PBEsol+DMFT run on intermetallic Sr4Ir2CoPt [Pm] finished: Sommerfeld constant = 60.544 mJ/(mol K²)